At the r2SCAN level, PtBa4Si3 in Pmm2 shows a n(Ba 5p) per atom summed over filled states of 6.0, a band center ε_5p − E_F of occupied Ba states of -14.19 eV, a n(Pt 5d) per atom summed over filled states of 9.3, a band center ε_5d − E_F of occupied Pt states of -3.39 eV, a n(Si 3p) per atom summed over filled states of 3.6 and a band center ε_3p − E_F of occupied Si states of -2.30 eV.
At the r2SCAN level, Rh6ZrGe3P in P-6m2 shows a formation energy from the elements of -0.74 eV/atom.
At the r2SCAN level, AuCoHf4 in P4/mmm shows a shortest Hf–Co distance of 2.76 Å and a shortest Hf–Au distance of 2.97 Å.
According to r2SCAN+rVV10, eulytite (Bi4Si3O12) has a shear modulus G of 58 GPa and a Young modulus of 137 GPa.
At the r2SCAN level, Ga2Pt8Si in C2/m shows a shortest Pt–Si distance of 2.41 Å and a shortest Pt–Ga distance of 2.52 Å.
At the r2SCAN+U+rVV10 level, α-CoC2O4·2H2O(20-1) (CoC2O4 termination above 2 H, from the bulk band edges) shows a surface electron affinity (EA) of 2.94 eV.
At the r2SCAN level, Pd8Al2Ge in Immm shows an average QTAIM charge of Pd of -0.54 e, an average QTAIM charge of Al of 1.90 e and an average QTAIM charge of Ge of 0.49 e.
According to PBEsol+D3(BJ), SnSiO4 in I-4 has a mean atomic volume of 16.8 Å^3/atom.
According to r2SCAN, Hg2PbSrF8 in I-4m2 has an average Bader volume per Sr atom of 16.2 Å^3, an average Bader volume per Pb atom of 20.1 Å^3, an average Bader volume per Hg atom of 17.8 Å^3 and an average Bader volume per F atom of 14.0 Å^3.
According to r2SCAN, Zn3MgY in Cmcm has a V_zz(Y) of -3.68 ×10²¹ V/m², an asymmetry parameter η of the Y EFG tensor of 0.43, a V_zz(Mg) of -0.87 ×10²¹ V/m², an asymmetry parameter η of the Mg EFG tensor of 0.08, an absolute value of the nuclear quadrupole coupling constant of magnesium of 4.21 MHz and a max. NQR freq. (Mg) of 1.26 MHz.
According to PBEsol, Ni4Fe5 in I4/mmm has a resistivity ρ at 300 K of 3.1 μΩ-cm.
According to EAM (force field), AgCo4Pd in F-43m (remark: without LO-TO splitting) has a maximum zone-center phonon frequency (no LO-TO splitting) of 412 cm⁻¹.
At the r2SCAN level, In2ZrSc in Pmmm shows a partial DOS of Sc 3d states at E_F per eV and Sc atom of 0.70, a partial DOS of Zr 4d states at E_F per eV and Zr atom of 0.84, a partial DOS of In 5s states at E_F per eV and In atom of 0.023 and a partial DOS of In 5p states at E_F per eV and In atom of 0.17.
According to r2SCAN, Lu3RuO7 in Amm2 has a mean atomic volume of 12.2 Å^3/atom.
At the vdW-DF2 level, TiBr2 in P-3m1 shows a formation energy from the elements of -1.16 eV/atom. Measurements on TiBr2 (P-3m1) find a formation enthalpy of -402 kJ/mol (298.15 K).
According to r2SCAN, Ga2ZnSeTe3 in P1 (P1 ordering, 42% unlike pairs) has a mean atomic volume of 29.1 Å^3/atom.